Calculated properties

When Sr2BiAlTe5 [Cmc2_1, orthorhombic] is calculated with r2SCAN+rVV10 shifted to the HSE06 gap, the theoretical absorption onset relative to the band gap is 0.26 eV, the energy at which direct absorption first reaches 10 per micrometre is 2.42 eV, the direct optical absorption coefficient α at λ = 589 nm is 1.8 per μm and the ideal solar conversion efficiency of a 0.5 micron thick PV cell without phonon-assisted absorption is 19.7 %.
We ran r2SCAN shifted to the HSE06 gap on ScIn2NpO8 [Cmmm, orthorhombic] and found that its theoretical absorption onset relative to the band gap is 0.28 eV, its energy at which direct absorption first reaches 10 per micrometre is 3.39 eV, its direct optical absorption coefficient α at λ = 589 nm is 0.00 per μm and its ideal solar conversion efficiency of a 0.5 micron thick PV cell without phonon-assisted absorption is 10.7 %.
When Rb2CdSnTe4 [I-42m, tetragonal] is calculated with r2SCAN+rVV10 shifted to the HSE06 gap, the theoretical absorption onset relative to the band gap is 0.71 eV, the energy at which direct absorption first reaches 10 per micrometre is 2.48 eV, the direct optical absorption coefficient α at λ = 589 nm is 0.47 per μm and the ideal solar conversion efficiency of a 0.5 micron thick PV cell without phonon-assisted absorption is 12.7 %.
We ran r2SCAN+rVV10 shifted to the HSE06 gap on Bi2SbS4Br [C2/m, monoclinic] and found that its theoretical absorption onset relative to the band gap is 0.57 eV, its energy at which direct absorption first reaches 10 per micrometre is 1.58 eV, its direct optical absorption coefficient α at λ = 589 nm is 20 per μm and its ideal solar conversion efficiency of a 0.5 micron thick PV cell without phonon-assisted absorption is 12.5 %.
We ran r2SCAN+U shifted to the HSE06 gap on Pb2CeFeO6 [R3, rhombohedral] and found that its theoretical absorption onset relative to the band gap is 0.36 eV, its energy at which direct absorption first reaches 10 per micrometre is 1.27 eV, its direct optical absorption coefficient α at λ = 589 nm is 5.4 per μm and its ideal solar conversion efficiency of a 0.5 micron thick PV cell without phonon-assisted absorption is 19.6 %.
When ScTiO3 [R-3, rhombohedral] is calculated with r2SCAN+U shifted to the HSE06 gap, the theoretical absorption onset relative to the band gap is 0.13 eV, the energy at which direct absorption first reaches 10 per micrometre is 2.53 eV, the direct optical absorption coefficient α at λ = 589 nm is 0.00 per μm and the ideal solar conversion efficiency of a 0.5 micron thick PV cell without phonon-assisted absorption is 12.8 %.
We ran r2SCAN+U+rVV10 shifted to the HSE06 gap on Cs3TlV2Cl9 [C2/m, monoclinic] and found that its theoretical absorption onset relative to the band gap is 0.00 eV and its energy at which direct absorption first reaches 10 per micrometre is 0.76 eV.
When KInP [C2/m, monoclinic] is calculated with r2SCAN+rVV10 shifted to the HSE06 gap, the theoretical absorption onset relative to the band gap is 0.39 eV, the energy at which direct absorption first reaches 10 per micrometre is 2.29 eV, the direct optical absorption coefficient α at λ = 589 nm is 5.1 per μm and the ideal solar conversion efficiency of a 0.5 micron thick PV cell without phonon-assisted absorption is 20.9 %.
We ran r2SCAN shifted to the HSE06 gap+SOC on CsBiIn2Br6 [R3] and found that its theoretical absorption onset relative to the band gap is 0.08 eV, its energy at which direct absorption first reaches 10 per micrometre is 2.08 eV, its direct optical absorption coefficient α at λ = 589 nm is 11 per μm and its ideal solar conversion efficiency of a 0.5 micron thick PV cell without phonon-assisted absorption is 30.0 %.
We ran r2SCAN+rVV10 shifted to the HSE06 gap on NaLiCdTe2 [P3m1, trigonal] and found that its theoretical absorption onset relative to the band gap is 0.09 eV, its energy at which direct absorption first reaches 10 per micrometre is 3.15 eV, its direct optical absorption coefficient α at λ = 589 nm is 2.1 per μm and its ideal solar conversion efficiency of a 0.5 micron thick PV cell without phonon-assisted absorption is 22.4 %.
We ran r2SCAN shifted to the HSE06 gap on Li4PbCrO6 [C2, monoclinic] and found that its theoretical absorption onset relative to the band gap is 0.04 eV, its energy at which direct absorption first reaches 10 per micrometre is 2.78 eV, its direct optical absorption coefficient α at λ = 589 nm is 0.00 per μm and its ideal solar conversion efficiency of a 0.5 micron thick PV cell without phonon-assisted absorption is 5.2 %.
When perovskite CaCrO3 is calculated with r2SCAN+U shifted to the HSE06 gap, the theoretical absorption onset relative to the band gap is 0.27 eV, the energy at which direct absorption first reaches 10 per micrometre is 2.37 eV, the direct optical absorption coefficient α at λ = 589 nm is 0.00 per μm and the ideal solar conversion efficiency of a 0.5 micron thick PV cell without phonon-assisted absorption is 13.6 %.
We ran r2SCAN shifted to the HSE06 gap+SOC on Rb3AcBi2S6 [C2/m, monoclinic] and found that its theoretical absorption onset relative to the band gap is 0.20 eV, its energy at which direct absorption first reaches 10 per micrometre is 2.69 eV, its direct optical absorption coefficient α at λ = 589 nm is 0.00 per μm and its ideal solar conversion efficiency of a 0.5 micron thick PV cell without phonon-assisted absorption is 11.5 %.
We ran r2SCAN+rVV10 shifted to the HSE06 gap on Ba4Te3F2 [C2/m, monoclinic] and found that its theoretical absorption onset relative to the band gap is 0.21 eV, its energy at which direct absorption first reaches 10 per micrometre is 2.98 eV, its direct optical absorption coefficient α at λ = 589 nm is 0.00 per μm and its ideal solar conversion efficiency of a 0.5 micron thick PV cell without phonon-assisted absorption is 9.1 %.
When LiAgBr4 [C2/c, monoclinic] is calculated with r2SCAN+rVV10 shifted to the HSE06 gap, the theoretical absorption onset relative to the band gap is 0.23 eV, the energy at which direct absorption first reaches 10 per micrometre is 1.48 eV and the ideal solar conversion efficiency of a 0.5 micron thick PV cell without phonon-assisted absorption is 26.4 %.
We ran r2SCAN+rVV10 shifted to the HSE06 gap on Tl4CeTe4 [C2/m, monoclinic] and found that its theoretical absorption onset relative to the band gap is 0.48 eV, its energy at which direct absorption first reaches 10 per micrometre is 1.82 eV, its direct optical absorption coefficient α at λ = 589 nm is 22 per μm and its ideal solar conversion efficiency of a 0.5 micron thick PV cell without phonon-assisted absorption is 18.0 %.